FeCo₂Ni₂ (R-3m, #166) | MEAM (force field) | VRH shear modulus G: 79.82 GPa | aggregate Young's modulus Y (VRH): 210.9 GPa | C11: 323.5 GPa | C12: 143.5 GPa | C13: 129.1 GPa | C33: 320.4 GPa
Ba₂AuN (R-3m, #166) | DFT-PBEsol | VRH shear modulus G: 18.28 GPa | aggregate Young's modulus Y (VRH): 47.96 GPa | C11: 60.64 GPa | C12: 30.58 GPa | C13: 30.34 GPa
TaNbInC (P-3m1) | MACE-MPA-0 (machine-learned potential) | VRH shear modulus G: 82.99 GPa | aggregate Young's modulus Y (VRH): 213.8 GPa | C11: 294.0 GPa | C12: 107.4 GPa | C13: 109.5 GPa | C33: 270.8 GPa
ZrCo₇ (Fm-3m, #225), on the lattice of ZrIr7 | PET-OMat-S (machine-learned potential) | VRH shear modulus G: 24.88 GPa | aggregate Young's modulus Y (VRH): 58.59 GPa | C11: 48.84 GPa | C12: 20.98 GPa | C44: 36.68 GPa | polycrystalline Poisson's ratio ν (Hill average): 0.177
SrCdSn₂O₆ (R3, #146) | DFT (r2SCAN) | VRH shear modulus G: 50.51 GPa | aggregate Young's modulus Y (VRH): 134.6 GPa | maximum phonon frequency at Γ (simulation cell): 632.7 cm-1 | ΔH_mix relative to CdSnO₃ (R-3) and SrSnO₃ (R-3): -1.251 meV atom⁻¹ | polycrystalline Poisson's ratio ν (Hill average): 0.332 | longitudinal sound speed in the polycrystalline material: 5.619 km s⁻¹
InAlBAs₃ (P3m1, #156), P3m1 order with 50% unlike pairs | PET-MAD-S 1.6 (machine-learned potential) | VRH shear modulus G: 42.08 GPa | aggregate Young's modulus Y (VRH): 106.0 GPa | C11: 125.7 GPa | C12: 42.45 GPa | C13: 39.77 GPa | C33: 170.2 GPa
Hf₂ZrNb₆Mo₃ (Cmmm, #65) | MACE-MPA-0 (machine-learned potential) | VRH shear modulus G: 31.87 GPa | aggregate Young's modulus Y (VRH): 89.95 GPa | maximum phonon frequency at Γ (simulation cell): 201.8 cm-1 | ΔH_mix relative to HfNb₂Mo (P4/mmm) and ZrNb₂Mo (P4/mmm): 0.565 meV atom⁻¹ | polycrystalline Poisson's ratio ν (Hill average): 0.411 | longitudinal sound speed in the polycrystalline material: 4.660 km s⁻¹
Ba₂InRh₃O₈ (R3m, #160) | PBE0-1/3 | VRH shear modulus G: 25.62 GPa | aggregate Young's modulus Y (VRH): 72.18 GPa | C11: 230.7 GPa | C12: 106.4 GPa | C13: 75.50 GPa | C33: 212.4 GPa
ordered W₀.₅Mo₀.₅O₃ (R3m, #160) | N12 | VRH shear modulus G: 40.61 GPa | aggregate Young's modulus Y (VRH): 110.8 GPa | C11: 207.7 GPa | C12: 110.2 GPa | C13: 97.41 GPa
ordered Ca₃Si₀.₅Ge₀.₅O (Imm2, #44) | DFT-PBEsol | VRH shear modulus G: 28.93 GPa | aggregate Young's modulus Y (VRH): 75.35 GPa | maximum phonon frequency at Γ (simulation cell): 384.0 cm-1 | ΔH_mix relative to Ca₃SiO (Imma) and Ca₃GeO (Imma): 0.060 meV atom⁻¹ | polycrystalline Poisson's ratio ν (Hill average): 0.302 | longitudinal sound speed in the polycrystalline material: 5.784 km s⁻¹
AgAlSiTeSe₃ (P1, #1) | DFT-PBEsol | VRH shear modulus G: 19.78 GPa | aggregate Young's modulus Y (VRH): 50.31 GPa | maximum phonon frequency at Γ (simulation cell): 401.4 cm-1 | ΔH_mix relative to AgAlSiTe₄ (I-4) and AgAlSiSe₄ (I-4): 9.129 meV atom⁻¹ | polycrystalline Poisson's ratio ν (Hill average): 0.272 | longitudinal sound speed in the polycrystalline material: 3.569 km s⁻¹
Sc6ZnAl5 (Cmmm) | MACE-MPA-0 (machine-learned potential) | VRH shear modulus G: 50.99 GPa | aggregate Young's modulus Y (VRH): 126.1 GPa | polycrystalline Poisson's ratio ν (Hill average): 0.237 | longitudinal sound speed in the polycrystalline material: 6.637 km s⁻¹ | polycrystalline shear wave velocity: 3.899 km s⁻¹ | Debye characteristic temperature from elastic data: 478.9 K
ZrRuCoGa (P-42m, #111) | MACE-MPA-0 (machine-learned potential) | VRH shear modulus G: 86.58 GPa | aggregate Young's modulus Y (VRH): 224.6 GPa | maximum phonon frequency at Γ (simulation cell): 254.7 cm-1 | total energy with respect to the F-43m-ordered phase: 2.393 meV atom⁻¹ | polycrystalline Poisson's ratio ν (Hill average): 0.297 | longitudinal sound speed in the polycrystalline material: 5.778 km s⁻¹